First-principles data

According to r2SCAN, FeNiSb4 [P2/m, No. 10] has an rms electron velocity at the Fermi level of 5.82 10⁵ m/s.
According to PBEsol, SrCaPt [F-43m, No. 216] (wavelength: 633, thickness: 10) has a difference in %R between polarizations (λ = 633 nm) of 0 points, an average C_abs/V of a small sphere in water (λ = 400–700 nm) of 37.9 μm² per μm³, an average C_abs/V of a small sphere in water (λ = 700–1350 nm) of 5.1 μm² per μm³ and a mean imaginary relative permittivity ε″ due to interband transitions in the 800–2500 nm range of 29.1.